Computed values

Within r2SCAN meta-GGA, AgCa2Pd (space group No. 11) is found to have a bulk modulus of 46 GPa.